compound	space group	case	lab value	method	remark	result
rhombohedral Cs$_2$VI$_6$	No. 166	-	-	r2SCAN	-	mean spins with what they induce (V) 1.14 μB
SrZnHf2N4	Cmcm	electrons	-	r2SCAN + spin-orbit coupling	The undoped crystal's own electrons and holes change the coefficient by 10 μV/K or more up to 10¹⁸ per cm³ at 900 K, and the second set's often at heavier doping and lower temperature too. Those values hang on the gap, and on giving electrons and holes the same relaxation time. r2SCAN usually makes a gap too narrow. HSE06 gives these bands a gap of 1.57 eV	Seebeck coefficient at 600 K (doping 1e+18 per cm³) -537 μV/K; Seebeck coefficient at 600 K (doping 1e+19 per cm³) -340 μV/K; Seebeck coefficient at 600 K (doping 1e+20 per cm³) -158 μV/K; Seebeck coefficient at 600 K (doping 1e+21 per cm³) -48 μV/K
tetragonal TbBi$_2$O$_4$Br	No. 123	temperature: 300 K	-	r2SCAN	-	median free path (heat carriers) 40 nm; median speed (heat carriers) 2.1 km/s; median lifetime (heat carriers) 19 ps
K2Mn2C12O12·2H2O	P21/c	-	-	r2SCAN+rVV10	-	electron mass (at 6° from the normal to the ab plane) 32 m_e; electron mass (along b) 39 m_e; electron mass (at 6° from a) 50 m_e
TiN	-	dilute F$_{N}$ defect	-	r2SCAN	-	heat of solution at saturation 1.14 eV; change of volume 4.7 Å³ per solute atom
monoclinic NaMoO(PO$_4$)	No. 15	-	-	r2SCAN+U	-	mean Bader basin volume (Na) 8.5 Å³; mean Bader basin volume (Mo) 10.8 Å³; mean Bader basin volume (P) 2.8 Å³; mean Bader basin volume (O) 14.7 Å³
rhombohedral CsCeS$_2$	No. 166	-	-	r2SCAN+rVV10	without LO-TO splitting	top optical phonon 250 cm⁻¹
hexagonal SrZn	No. 194	-	-	r2SCAN+rVV10	-	nearest neighbours (Zn–Zn) 2.58 Å; nearest neighbours (Sr–Zn) 3.29 Å
hexagonal Hf$_4$GePN$_2$	No. 187	-	-	r2SCAN	-	field gradient Vzz (N) -0.24 ×10²¹ V/m²; field gradient's asymmetry (N) 0.00; quadrupole coupling size (N) 0.121 MHz; highest NQR line (N) 0.091 MHz
Ge2VF8	C2/m	neutral F vacancy (next to 1 Ge), 33-atom cell	-	r2SCAN+D3(BJ)	-	mean outward shift of the defect site's first shell of neighbours 0.392 Å; largest shift of a host atom 1.244 Å
tetragonal AgHg$_2$AlTe$_4$	No. 121	V$_{Te}$ defect	-	r2SCAN+rVV10 with HSE06 band edges	-	transition level above valence band (+2/0) 0.18 eV; transition level below conduction band (+2/0) 0.79 eV
CaPdCu4	P-6m2	-	-	r2SCAN	-	states at the Fermi level per eV per atom of its element (Ca 3d) 0.18; states at the Fermi level per eV per atom of its element (Pd 4d) 0.14; states at the Fermi level per eV per atom of its element (Cu 3d) 0.093
Cu(100) (Fm-3m)/LuNbO$_4$(010) (C2/c) interface	-	-	-	r2SCAN+rVV10 with HSE06 band edges	this method failed a lab check: a barrier's change between two metals on one substrate	electron barrier 0.58 eV; hole barrier 4.62 eV
tetragonal Co$_2$O(PO$_4$)	No. 141	(001) surface, half a layer of Co termination above 2 O	-	r2SCAN	-	work function 5.43 eV
rhombohedral Hf$_3$Al$_4$C$_6$(0001)	No. 166	Al termination above C	-	r2SCAN	-	tensile surface stress averaged over directions 2.5 N/m
wurtz-stannite Cu$_2$HgSiSe$_4$	-	V$_{Hg}$[0] defect, Hg-rich	-	r2SCAN	-	defect formation energy 0.48 eV
monoclinic Sr$_3$CrSn$_2$O$_9$	No. 12	-	-	r2SCAN+U	-	mean Bader basin volume (Sr) 16.1 Å³; mean Bader basin volume (Cr) 6.7 Å³; mean Bader basin volume (Sn) 9.1 Å³; mean Bader basin volume (O) 12.9 Å³
MgZrBi	P4/nmm	-	-	r2SCAN+rVV10	-	bulk modulus 72 GPa
tetragonal Sr$_2$CuGaO$_3$S	No. 129	electron carriers	-	r2SCAN + spin-orbit coupling	-	highest power factor over relaxation time (300 K) 2.3 ×10¹⁰ W/(m K² s); highest power factor over relaxation time (600 K) 5.9 ×10¹⁰ W/(m K² s); highest power factor over relaxation time (900 K) 9.5 ×10¹⁰ W/(m K² s)
C2/m Ga4GeO8(20-1) on Fdd2 Sr3As4(010)	-	-	-	r2SCAN+rVV10	-	work of separation 1.13 J/m²; shortest distance across 2.47 Å; interface dipole 2.42 eV
Si–N–H glass (77 at.% Si, 11 at.% N and 12 at.% H, 2.251 g/cm3)	-	-	-	r2SCAN+rVV10	a learned potential made the glass	harmonic heat capacity (500 K) 0.915 J/(g K); harmonic heat capacity (600 K) 0.950 J/(g K)
SrPtGe3	Fmm2	-	SrPtGe3 (BaNiSn3 type, I4mm): band gap 0 eV (a metal, no gap)	HSE06	-	calculated band gap 0.00 eV
monoclinic CuNbO$_3$	No. 12	-	-	r2SCAN + spin-orbit coupling	The undoped crystal's own electrons and holes change the coefficient by 10 μV/K or more up to 10¹⁹ per cm³ at 900 K, and the second set's often at heavier doping and lower temperature too. Those values, of which some even have their sign reversed, hang on the gap, and on giving electrons and holes the same relaxation time. r2SCAN usually makes a gap too narrow. HSE06 gives these bands a gap of 2.19 eV; The holes are so heavy that they may hop rather than move in bands, which the calculation assumes	undoped Seebeck coefficient (600 K) -668 μV/K; undoped Seebeck coefficient (900 K) -428 μV/K
orthorhombic Ba$_3$SrO$_4$	No. 65	Cl$_{O}$ defect, Wyck. 4h, x/a = 0.26, y/b = 0, z/c = 0.5	-	r2SCAN with HSE06 band edges	further charges may be stable	transition level above valence band (+1/0) 3.40 eV; transition level below conduction band (+1/0) 0.00 eV